Within r²SCAN+rVV10, IrPtSnSiSb in P21/c is found to have a unit cell volume (80 atoms) of 1572 Å³ and a volume per atom of 19.65 Å³. K2HgCl6 in #225 was studied in GGA-PBE, where its unit cell volume equals 1029 Å³ and its number of formula units Z equals 4. C15 HfZn2 in #227 was studied in vdW-DF-cx, where its unit cell volume (Z = 8) equals 379.9 Å³. melilite-type Ba2CoSi2O7 was studied in r²SCAN+U, where its unit cell volume (Z = 2) equals 367.4 Å³. Within GGA-PBEsol, YLi2B2C in #139 is found to have a unit cell volume (Z = 2) of 150.4 Å³. Within PET-OMat-S (machine-learned potential), calcite-type InBO3 in R-3c is found to have a unit cell volume (hexagonal axes, 30 atoms) of 326.9 Å³. Within HSE, CdSbAs in #160 is found to have a unit cell volume (hexagonal axes) of 226.6 Å³ and a number of formula units Z of 3. Ba3RhPt6B2 in #166 was studied in r²SCAN, where its unit cell volume (hexagonal axes) equals 662.8 Å³ and its number of atoms in the cell equals 36. MgZnPI in #156 was studied in PET-OMAD-S (machine-learned potential), where its unit cell volume equals 111.2 Å³ and its number of atoms in the cell equals 4. Within GGA-PBEsol, Ca2PtO4 in #65 is found to have a unit cell volume (14 atoms) of 199.0 Å³. LaMnRuP2 in #119 was studied in HISS, where its unit cell volume (Z = 2) equals 163.5 Å³ and its volume per atom equals 16.35 Å³. MgZn3In4As4Se4 in R3m was studied in r²SCAN, where its unit cell volume (hexagonal axes, 48 atoms) equals 1261 Å³. ScHfSi2 in Amm2 was studied in r²SCAN, where its unit cell volume equals 139.0 Å³, its number of formula units Z equals 2 and its volume per atom equals 17.38 Å³. Within r²SCAN, TiRu3B in #221 is found to have a unit cell volume of 65.45 Å³ and a number of formula units Z of 1. Within GGA-PBE, Sn2SSe in #166 is found to have a unit cell volume (hexagonal axes) of 316.7 Å³ and a number of formula units Z of 3. Mg3Sn in P63/mmc was studied in PET-MAD-S 1.6 (machine-learned potential), where its unit cell volume (8 atoms) equals 178.2 Å³. Within rVV10, Ge3Sn2S5Se5 in P3m1 is found to have a unit cell volume of 350.4 Å³, a number of formula units Z of 1 and a volume per atom of 23.36 Å³. Within LDA+U, hexagonal zinc sulphide is found to have a unit cell volume (Z = 2) of 71.20 Å³. SrPt4In in #216 was studied in rev-vdW-DF2, where its unit cell volume (24 atoms) equals 456.3 Å³. Within SevenNet-0 (machine-learned potential), RbYIn2I6 in #146 is found to have a unit cell volume (hexagonal axes) of 1529 Å³ and a number of atoms in the cell of 30. CdZnAl2In2O8 in #8 was studied in SevenNet-l3i5 (machine-learned potential), where its unit cell volume equals 341.6 Å³, its number of formula units Z equals 2 and its volume per atom equals 12.20 Å³. ScZrAg4Ga2 in #187 was studied in MACE-MPA-0 (machine-learned potential), where its unit cell volume equals 152.9 Å³ and its number of formula units Z equals 1. Within GGA-PBEsol, LiN3 in R-3m is found to have a unit cell volume (hexagonal axes, 12 atoms) of 130.2 Å³. WMo3 in #71 was studied in r²SCAN, where its unit cell volume equals 125.7 Å³, its number of formula units Z equals 2 and its volume per atom equals 15.71 Å³.